| formula | space group | method | cell volume V [Å³] | number of formula units Z | volume per atom [Å³] |
|---|---|---|---|---|---|
| Cu₂GeSSe₂ | Imm2, No. 44 | PET-MAD-S 1.6 (machine-learned potential) | 245.8 | 2 | 20.49 |